YBi3O4Se2 [Amm2], -0.5% biaxial strain in the (001) plane by r²SCAN+rVV10 => volume per atom 18 Å³ per atom